Simulation summary

| crystal | symmetry | method | result |
|---|---|---|---|
| ZnMn | P4/mmm | r²SCAN-L | unit cell volume (2 atoms) 27.36 Å³ |
| Dy<sub>5</sub>Na<sub>3</sub>Cl<sub>18</sub> | Pm | r²SCAN | unit-cell volume (Z = 1) 600.1 Å³ |
| Ru<sub>3</sub>NbTaTi | P4mm | GGA-PBEsol | cell volume (Z = 1) 90.35 Å³; volume per atom 15.06 Å³ |
| NbScB<sub>3</sub> | Cmcm | r²SCAN | unit-cell volume (Z = 4) 210.4 Å³; volume per atom 10.52 Å³ |
| PbSiGe<sub>2</sub> | P3m1 | GGA-PBEsol | unit cell volume (8 atoms) 207.3 Å³; volume per atom 25.92 Å³ |
| Zn<sub>3</sub>Al<sub>3</sub>Y<sub>4</sub> | Amm2 | GGA-PBEsol | cell volume 423.8 Å³; number of formula units Z 2 |
| Li4OBr2 | I4/mmm | HSE06 | cell volume V 210.5 Å³; number of atoms in the cell 14 |
| Pt<sub>3</sub>Ge | I4/mcm | HSE06 | conventional cell volume (Z = 4) 242.0 Å³; volume per atom 15.12 Å³ |
| Cr<sub>2</sub>HfSiC<sub>4</sub> | P3m1 | MACE-MPA-0 (machine-learned potential) | unit cell volume (Z = 1) 92.78 Å³; volume per atom 11.60 Å³ |
| zinc-blende ZnSe | - | GGA-PBE | conventional cell volume (8 atoms) 188.7 Å³ |
| VTi<sub>5</sub>C<sub>4</sub> | P-3m1 | PET-OMat-S (machine-learned potential) | unit cell volume 120.4 Å³; number of formula units Z 1; volume per atom 12.04 Å³ |
| Fe2Pd7 | Fmmm | r²SCAN | unit cell volume 522.0 Å³; number of formula units Z 4 |